formula  symmetry  functional  result  observed
KAl2(PO4)2(OH)·4H2O  Pba2  HSE06  calculated lowest direct bandgap 6.92 eV; calculated SOC-corrected band gap 6.92 eV  -
Fe2SiS4  Pnma  HSE06  calculated lowest direct bandgap 2.26 eV  band gap 1.54 eV (direct)